{"compound": "PrHo3S6", "space_group": "P2_1/m", "system": "for T = 600 K", "method": "r2SCAN", "lattice contribution to the thermal conductivity [W/(m K)]": 1.8, "isotopically pure lattice thermal conductivity [W/(m K)]": 1.8, "lattice thermal conductivity including grain-boundary scattering (100 nm grains) [W/(m K)]": 1.4, "phononic thermal diffusivity [mm²/s]": 1.0, "constant-volume heat capacity [MJ/(m³ K)]": 1.73, "heat-capacity-weighted anharmonic phonon linewidth as a percentage of frequency": 3.7}
{"compound": "manganese niobate (MnNb2O6)", "space_group": "Pbcn", "system": "for T = 300 K", "method": "r2SCAN+U", "lattice contribution to the thermal conductivity [W/(m K)]": 5.3, "isotopically pure lattice thermal conductivity [W/(m K)]": 5.3, "lattice thermal conductivity including grain-boundary scattering (100 nm grains) [W/(m K)]": 3.9, "phononic thermal diffusivity [mm²/s]": 2.0, "constant-volume heat capacity [MJ/(m³ K)]": 2.67, "heat-capacity-weighted anharmonic phonon linewidth as a percentage of frequency": 1.9}